When a F-on-Te substitution in rhombohedral InTe (indium telluride) (#160) (3a site at (0, 0, 0.49)) is calculated with HSE06, the ε(-1/+1) − E_v is 0.40 eV and the E_c − ε(-1/+1) is 0.61 eV.

When VNi12As3 (P4/mmm) is calculated with r2SCAN, the heat of formation is -0.1 eV per atom.

We ran r²SCAN+rVV10 and r²SCAN on MoTeSe (R3m) and found that its mean polar LO phonon energy is 28 meV.

We ran PBE0 on an In-on-Zn substitution next to a N-on-O substitution in ZnO (zinc oxide) and found that its binding energy (In_Zn (q = +1) + N_O (q = 0) → (In_Zn–N_O) (q = +1), positive if bound) is 0.10 eV and its binding energy (In_Zn (q = +1) + N_O (q = -1) → (In_Zn–N_O) (q = 0), positive if bound) is 0.91 eV.

We ran r²SCAN+rVV10 on monoclinic K3Tl3AgBr8 (potassium thallium silver bromide) (#12) and found that its magnetization M is 0.0 μB per atom.

We ran r²SCAN+U on cubic Cu3ZnMn4O12 (copper zinc manganese oxide) (#204) and found that its energy above the convex hull is 86 meV atom⁻¹ and its calculated density is 6.04 g/cm^3.

When trigonal Li2SrS2 (lithium strontium sulfide) (#164) is calculated with PBEsol, the heat of formation is -1.7 eV per atom.

We ran PBEsol on tetragonal Y-Ni-In compound YNi2In4 (#139) and found that its bulk modulus B is 91 GPa.